First-principles data

PBEsol+DMFT predicts that AlCMo2 MAX phase has a γel of 4.896 mJ/(mol K²).

r²SCAN predicts that Cu4ZnAl3 in Pmma has an energy above the hull (EAH) of 27 meV atom⁻¹, a cohesive energy of 3.67 eV/atom, a density of states at the Fermi level of 0.19 per eV per atom, an unrenormalised electronic heat capacity coefficient of 3.60 mJ/(mol K²) and a ρ of 6.48 g cm⁻³.

r2SCAN, harmonic, at constant volume predicts that SiTaZr in I4/mmm, tetragonal has a CV(298 K) from r2SCAN harmonic phonons of 67.8 J/(mol K).

r²SCAN gives NbNi4Ir in F-43m an energy above the hull (EAH) of 5 meV atom⁻¹, a cohesive energy of 5.65 eV/atom, a density of states at the Fermi level of 0.55 per eV per atom, an unrenormalised electronic heat capacity coefficient of 7.80 mJ/(mol K²), a ρ of 11.97 g cm⁻³ and an E_form (SOC) of -0.288 eV/atom.

PBEsol+DMFT gives La3RuZn2 in P4/mmm, tetragonal a γel of 17.286 mJ/(mol K²).

PBEsol+DMFT gives PdTi(110) in P4/mmm, tetragonal (3.9 Å thin film) a γel of 17.044 mJ/(mol K²).

r²SCAN gives Hf2Ir5Si3 in Cmc2_1, orthorhombic an energy above the hull (EAH) of 72 meV atom⁻¹, a cohesive energy of 7.15 eV/atom, a density of states at the Fermi level of 0.31 per eV per atom, an unrenormalised electronic heat capacity coefficient of 7.4 mJ/(mol K²), a ρ of 15.57 g cm⁻³ and an E_form (SOC) of -0.903 eV/atom.

r²SCAN gives AgLa2P3Pt4 in P-4m2, tetragonal an energy above the hull (EAH) of 182 meV atom⁻¹, a cohesive energy of 5.32 eV/atom, a density of states at the Fermi level of 0.50 per eV per atom, an unrenormalised electronic heat capacity coefficient of 11.8 mJ/(mol K²), a ρ of 11.18 g cm⁻³ and an E_form (SOC) of -0.942 eV/atom.

r²SCAN predicts that Ba5Sr in Cm has an energy above the hull (EAH) of 0.0 meV atom⁻¹, a cohesive energy of 2.06 eV/atom, a density of states at the Fermi level of 0.38 per eV per atom, an unrenormalised electronic heat capacity coefficient of 5.40 mJ/(mol K²) and a ρ of 3.28 g cm⁻³.

r2SCAN+U predicts that CsO8S2V in P-3, trigonal has a heat capacity Cv at 50 K of 47 J/(mol K), a heat capacity Cv at 100 K of 95 J/(mol K), a heat capacity Cv at 200 K of 156 J/(mol K), a heat capacity Cv at 298 K of 196 J/(mol K), a heat capacity Cv at 600 K of 257 J/(mol K) and a heat capacity Cv at 1000 K of 282 J/(mol K).

r2SCAN+rVV10 gives amorphous Si0.68B0.17La0.15OxNy (N/(N+O) = 0.6) (remark: a learned potential made the glass) a vibrational entropy S_vib at 300 K of 1.58 k_B per atom and a zero-point energy of 106 meV atom⁻¹.

r²SCAN predicts that As2SiZr in Pm, monoclinic has an energy above the hull (EAH) of 14 meV atom⁻¹, a cohesive energy of 4.74 eV/atom, a density of states at the Fermi level of 0.014 per eV per atom, an unrenormalised electronic heat capacity coefficient of 0.12 mJ/(mol K²) and a ρ of 5.98 g cm⁻³.

r²SCAN predicts that BaIn4Sr in Imm2, orthorhombic has an energy above the hull (EAH) of 17 meV atom⁻¹, a cohesive energy of 2.86 eV/atom, a density of states at the Fermi level of 0.20 per eV per atom, an unrenormalised electronic heat capacity coefficient of 2.82 mJ/(mol K²) and a ρ of 6.04 g cm⁻³.

r²SCAN gives MoN2Y in Pnma, orthorhombic an energy above the hull (EAH) of 0.0 meV atom⁻¹, a cohesive energy of 6.14 eV/atom, a density of states at the Fermi level of 0.08 per eV per atom, an unrenormalised electronic heat capacity coefficient of 0.72 mJ/(mol K²) and a ρ of 7.37 g cm⁻³.

r²SCAN predicts that CuGaZr in Imm2, orthorhombic has an energy above the hull (EAH) of 7 meV atom⁻¹, a cohesive energy of 4.65 eV/atom, a density of states at the Fermi level of 0.54 per eV per atom, an unrenormalised electronic heat capacity coefficient of 3.84 mJ/(mol K²) and a ρ of 7.59 g cm⁻³.

r2SCAN+rVV10 gives amorphous Bi68Pb32 oxide (remark: a learned potential made the glass; the cells have voids) a vibrational entropy S_vib at 300 K of 3.84 k_B per atom and a zero-point energy of 45.5 meV atom⁻¹.

r2SCAN, harmonic predicts that vanadium aluminum carbide MAX phase (V2AlC) has a r²SCAN-calculated S_vib at 298 K of 66.4 J/(mol K), a max. phonon frequency at q = 0 (r2SCAN, without NAC) of 700 cm-1, a largest-magnitude imaginary frequency in the r2SCAN phonon spectrum (shown as negative, 0 if none) of 0 cm-1, a lowest zone-center optical phonon frequency from r2SCAN (imaginary modes shown as negative) of 112 cm-1, a mean vibrational frequency from the r²SCAN functional of 376 cm-1 and a zero-point vibrational energy (ZPVE) from the r2SCAN meta-GGA of 70.0 meV atom⁻¹.

PBEsol+DMFT predicts that YTiGe in P4/nmm has a γel of 8.418 mJ/(mol K²).

r²SCAN gives FeIr in Pnma, orthorhombic an energy above the hull (EAH) of 118 meV atom⁻¹, a cohesive energy of 5.98 eV/atom, a density of states at the Fermi level of 0.76 per eV per atom, an unrenormalised electronic heat capacity coefficient of 3.60 mJ/(mol K²), a ρ of 15.63 g cm⁻³ and an E_form (SOC) of -0.086 eV/atom.

r²SCAN predicts that LaNi2Ge3 in I4/mmm has an energy above the hull (EAH) of 62 meV atom⁻¹, a cohesive energy of 4.71 eV/atom, a density of states at the Fermi level of 0.51 per eV per atom, an unrenormalised electronic heat capacity coefficient of 7.26 mJ/(mol K²) and a ρ of 7.48 g cm⁻³.

PBEsol+DMFT gives Sc5Co4Pd in P4/mmm a γel of 16.35 mJ/(mol K²).

r2SCAN, harmonic predicts that Fe7Hf2 in C2/m, monoclinic has a r2SCAN first phonon gap ω_top/ω_bottom (no gap = 1) of 1, a zero-point vibrational energy (ZPVE) from the r2SCAN meta-GGA of 35.9 meV atom⁻¹ and a r²SCAN-calculated S_vib at 298 K of 267.3 J/(mol K).

r²SCAN predicts that Cu5Sn4 with 3/15 substitution of Cu atoms by Pt and 2/12 substitution of Sn atoms by In has a ΔV/V on formation from the elements of -6.54 %, a formation enthalpy ΔHf of -0.195 eV/atom and an E(compound) − E(competing phases) of 0.011 eV/atom.

PBEsol+DMFT gives AlC2Ga3La2Mn4 in I4mm, tetragonal a γel of 138.6 mJ/(mol K²).